| formula | space group | system | functional | remark | result |
|---|---|---|---|---|---|
| monoclinic HfO2 | P21/c | S on O's site next to interstitial H | hybrid DFT (HSE06) | S_O–H_i(+5) may not be converged; a level of S_O–H_i may be missing | E_b for (S_O–H_i)^{5+} formed from S_O^{4+} + H_i^{+} (energy released on pairing) -0.53 eV |
| wurtzite aluminium nitride | #186 | Li_Al–S_N pair | hybrid DFT (HSE06) | - | E_b for (Li_Al–S_N)^{2+} formed from Li_Al^{+} + S_N^{+} (energy released on pairing) 1.14 eV; E_b for (Li_Al–S_N)^{+} formed from Li_Al^{0} + S_N^{+} (energy released on pairing) 1.20 eV; E_b for (Li_Al–S_N)^{0} formed from Li_Al^{-} + S_N^{+} (energy released on pairing) 1.47 eV; E_b for (Li_Al–S_N)^{-} formed from Li_Al^{2-} + S_N^{+} (energy released on pairing) 1.97 eV |
| HfZrO4 (hafnium zirconate) | #7 | Y_Hf–Y_Hf pair, compositionally ordered alloy | PBE0 | the host may rearrange around Y_Hf–Y_Hf(+2); the host may rearrange around Y_Hf(+1) | E_b for (Y_Hf–Y_Hf)^{2+} formed from Y_Hf^{+} + Y_Hf^{+} (energy released on pairing) 0.24 eV |
| α-quartz silicon(IV) oxide | #154 | F_O–H_i pair | hybrid DFT (HSE06) | - | E_b for (F_O–H_i)^{2+} formed from F_O^{+} + H_i^{+} (energy released on pairing) -0.65 eV; E_b for (F_O–H_i)^{0} formed from F_O^{+} + H_i^{-} (energy released on pairing) 3.65 eV; E_b for (F_O–H_i)^{2-} formed from F_O^{-} + H_i^{-} (energy released on pairing) -0.55 eV |